Crystal & Space group & System & Method & Remark & Result \\
\hline
BaAl$_{2}$Se$_{4}$ & Cccm & CB electrons & r2SCAN+SOC & - & largest ratio of power factor to scattering time at room temperature with a thermopower of at least 100 μV/K in magnitude 3.5 ×10¹⁰ W/(m K² s) \\
BaLa$_{2}$In$_{2}$O$_{7}$ & P4$_{2}$/mnm & In$_{La}$ defect, at the allowed chemical potentials that minimize its formation energy & r2SCAN with HSE06 band edges & - & defect formation energy ΔH$_{D}$,q (q = 0, E$_{F}$ = E$_{V}$) 0.93 eV; defect formation energy ΔH$_{D}$,q (q = -1, E$_{F}$ = E$_{V}$) 4.74 eV; defect formation energy ΔH$_{D}$,q (q = -2, E$_{F}$ = E$_{V}$) 7.49 eV \\
MnPd$_{9}$Bi$_{2}$ & P4/mmm & - & r2SCAN & - & shortest Mn–Pd distance 2.77 angstrom; first-neighbor distance r(Pd–Pd) 2.77 angstrom; shortest Pd–Bi distance 2.84 angstrom \\
La2TiGe6 & Fm-3m & - & r2SCAN & - & elastic tensor component C$_{11}$ 133 GPa; elastic tensor component C$_{12}$ 64.1 GPa; elastic tensor component C$_{44}$ 38.1 GPa \\
ordered CdSe$_{0.5}$S$_{0.5}$ & P3m1 & V$_{Se}$ defect & r2SCAN+rVV10 with HSE06 band edges & further charges may be stable & zero-phonon transition energy for hole capture by the q = +1 defect 1.23 eV; classical barrier ΔE$_{b}$ for non-radiative hole capture in the +1 charge state 0.00 eV \\
V$_{2}$WFe$_{4}$Ga & Pmmm & - & r2SCAN & doubtful & longitudinal wave velocity of the polycrystalline aggregate 5.190 km s⁻¹; polycrystalline transverse sound velocity 2.842 km s⁻¹; elastic Debye temperature θ$_{D}$ 401.4 K \\
Nb2PdSe2S4 & C2/m & - & r2SCAN+rVV10 & - & elastic tensor component C$_{44}$ 21.1 GPa; elastic tensor component C$_{55}$ 18.3 GPa; elastic tensor component C$_{66}$ 12.0 GPa; elastic tensor component C$_{15}$ 2.5 GPa; elastic tensor component C$_{25}$ 3.4 GPa; elastic tensor component C$_{35}$ 20.7 GPa \\
ZrTiPbO$_{2}$ & Cmcm & - & r2SCAN & doubtful & frequency of the lowest Γ-point optical mode (negative values denote imaginary frequencies) 77.33 cm⁻¹ \\